Within r2SCAN meta-GGA, tetragonal SrPdCuGe₂ (I4̄m2) (pressurized to 4 GPa) (remark: without LO-TO splitting) is found to have a highest-frequency Γ mode without LO–TO splitting of 222 cm^-1.
Within r2SCAN+rVV10, amorphous 72.3SiO₂–21.3GeO₂–6.4B₂O₃ (mol%) (remark: a learned potential made the glass) is found to have a gravimetric density of 2.454 g/cm3, an E of 56.783 GPa, a ⟨CN_cation⟩ of 3.872, a mean nearest-neighbour bond distance of 1.623 Å and a formation energy E_f of -2.663 eV/atom.
orthorhombic Ba₂Mg₃Zn₄ (Cmce) was studied in r2SCAN meta-GGA, where its Ba 5d partial density of states at the Fermi level per eV per Ba atom equals 1.04 and its Zn 3d partial density of states at the Fermi level per eV per Zn atom equals 0.006.
Within r2SCAN+SOC, CuHgSI (Pna21) is found to have a computed band gap of 0.85 eV.
Within WC, cubic ScPtAs (F4̄3m) is found to have an incompressibility of 129 GPa.
Within r2SCAN+rVV10 with HSE06 band edges, a substitutional nitrogen impurity at the sulfur site in tetragonal LaPS₄ (I4₁/acd) (Wyckoff site 32g, x = 0.07, y = 0.0, z = 0.84) is found to have a photoluminescence linewidth at 300 K for recombination of a conduction-band electron with the defect in charge state 0 of 0.50 eV.
Within HSE06 hybrid DFT, the (010) monoclinic Pb₅CdS₆ surface (C2/m) (18.5 Å thick film) is found to have a computed band gap of 1.19 eV.
monoclinic BiSbGeO₅ (Cm) was studied in CHGNet 0.3.0+D3(BJ) (machine-learned potential), where its atomic volume equals 14.0 A^3/atom.
Within r2SCAN+U, Sr2NiRuO6 (P4/mnc) is found to have a bare plasma frequency ωpl of 1.54 eV, a root-mean-square Fermi velocity of 1.54 ×10⁵ m/s, an electrical resistivity times electron MFP of 33.7 ×10⁻¹⁶ Ω m², a lowest Drude plasma frequency of 1.50 eV, a maximum Drude plasma frequency of 1.56 eV and a ρλ product along the best axis of 31.9 ×10⁻¹⁶ Ω m².
rhombohedral Pb₃Sn₂Se₂Te₃ (R3m) was studied in rSCAN (remark: doubtful: it includes the strain energy of another functional's geometry), where its formation energy per atom equals -0.47 eV/atom.
Within r2SCAN meta-GGA, monoclinic Na₃LaBi₂S₆ (C2/m) is found to have a nearest-neighbour Bi–S distance of 2.84 Å, a nearest-neighbour La–S distance of 2.89 Å and a nearest-neighbour Na–S distance of 2.89 Å.
BaAg3Al5 (Cmcm) was studied in r2SCAN meta-GGA, where its lightness in the CIE L*a*b* color space equals 82, its CIE a* equals 0.00, its CIE b* equals -3 and its CIELAB chroma equals 3.
Within r2SCAN meta-GGA, trigonal La₆MnGe₂S₁₄ (P3) is found to have a bulk modulus divided by modulus of rigidity of 1.95, a longitudinal sound velocity of 4.89 km/s, a speed of sound (transverse waves) of 2.70 km/s, a vm of 3.01 km/s, a Debye temperature of 312 K and an amorphous limit of the lattice thermal conductivity of 0.69 W m-1 K-1.
monoclinic CaYAgSe₃ (C2/m) was studied in r2SCAN meta-GGA, where its DOS effective mass md* of the conduction band equals 0.47 m_0, its effective density of states in the conduction band at 300 K equals 8.2e+18 cm⁻³, its splitting between the lowest and second-lowest conduction bands equals 0.64 eV, its hole effective mass equals 0.51 m_0, its density-of-states mass md* for holes equals 0.94 m_0 and its Nv at 300 K equals 2.3e+19 cm⁻³.
Within r2SCAN meta-GGA, ScMgAuIn (F-43m) is found to have a D(EF) of 0.31 per eV per atom.
monoclinic CsTlPbS₂ (C2/m) was studied in r2SCAN+rVV10, where its hull distance equals 65 meV atom⁻¹, its cohesive energy (E_coh) equals 3.24 eV/atom, its volumetric mass density equals 5.95 g/cm3 and its formation enthalpy with spin-orbit coupling equals -0.703 eV/atom.
Within r2SCAN meta-GGA, LaCuO3 (Pnma) is found to have a volumetric mass density of 7.24 g/cm3.
Ta2O5(CO2) (P21/c) was studied in r2SCAN+rVV10, where its formation energy per atom equals -2.57 eV/atom.
monoclinic LaMoN₃ (C2/c) was studied in r2SCAN meta-GGA, where its C44 equals 28.7 GPa, its C55 equals 37.6 GPa, its C66 equals 48.6 GPa, its C15 equals 12.8 GPa, its C25 equals 6.7 GPa and its C35 equals 50.6 GPa.
La3BiNTe (P21/m) was studied in r2SCAN+rVV10, where its bare plasma frequency ωpl equals 2.11 eV, its root-mean-square Fermi velocity equals 3.44 ×10⁵ m/s, its electrical resistivity times electron MFP equals 40.4 ×10⁻¹⁶ Ω m², its lowest Drude plasma frequency equals 1.78 eV, its maximum Drude plasma frequency equals 2.41 eV and its ρλ product along the best axis equals 32.1 ×10⁻¹⁶ Ω m².
cubic LiMn₂Hg (Fm3̄m) (double counting: fixed, bands: r2scan, kelvin: 600) was studied in r2SCAN+DMFT at 600 K with a fixed double counting, where its magnetic-ion share of the DMFT DOS at the gap edge where that share is smaller (0 if gapless or if a wide band sets the gap) equals 0.00 % and its average long-lived magnetic moment of the Mn atoms from DMFT equals 3.68 μB.
Within Boltzmann equation in r2SCAN, orthorhombic Cs₂VSe₃ (Cmcm) (temperature: 300) is found to have a mean phonon Γ/ω at 300 K (r2SCAN BTE) of 4.30 % and a r2SCAN BTE coherent share of κ_lat at 300 K of 14.00 %.
Within r2SCAN with HSE06 band edges, Fe on Ge's site in CaGe2O5 (P-1) (site 1b at 0 0 0.5) is found to have a zero-phonon line for hole capture in charge state -1 of 2.32 eV, a reorganization energy for hole capture by the q = -1 defect of 0.90 eV, an average vibrational quantum for hole capture by a center of charge -1 of 78 meV, a lower bound on the electron–phonon coupling strength (Huang–Rhys S) for hole capture at defect charge -1 of 11.6, a classical hole capture barrier (q = -1) of 0.56 eV and a PL band maximum ħω_max for radiative capture of a VBM hole in charge state -1 of 1.42 eV.
Within rVV10, rhombohedral TiSHCl (R3m) is found to have an elastic constant C13 of 10.32 GPa, an elastic constant C33 of 47.89 GPa, an elastic constant C44 of 8.39 GPa and a ν_VRH of 0.273.